compound & space group & functional & net magnetization [μB/atom] \\
\hline
Co$_2$AgCu & R3m & HSE06 & 0.98 \\
CeCsF$_6$Rb$_2$ & P2$_1$/c, #14 & r2SCAN+U & 0.10 \\
ZnNi$_2$O$_4$ & I4$_1$/amd & r2SCAN+U & 0.29 \\
TlNbI3Br3 & R3 & vdW-DF-cx & 0.00 \\
Na$_3$Ce$_2$YSe$_6$ & C2/m & r2SCAN+rVV10 & 0.00 \\
Zr$_3$N$_2$ & Immm & r²SCAN & 0.00 \\
MgNi$_6$Ga & P4/mmm & AM05 & 0.26 \\
NiPt$_6$Cu & C2/m & r²SCAN & 0.35 \\
CaFe$_4$B$_4$ & P4$_2$/n & r2SCAN+rVV10 & 0.00 \\
Ta$_4$GaPb$_2$ & I4/mmm & r²SCAN & 0.00 \\
HfTa$_2$Sn$_3$ & P2$_1$2$_1$2$_1$ & r²SCAN & 0.00 \\
Li4NiTaO6 & C2 & r2SCAN+U & 0.00 \\
Sr2Rh4BiAs3 & P-4m2 & r²SCAN & 0.06 \\
NbNi7As2 & I4/mmm & r²SCAN & 0.10 \\
PuBO3 & P21/m & r²SCAN & 1.00 \\
CaMg$_{14}$CoO$_{16}$ & Pmmm & r2SCAN+U & 0.00 \\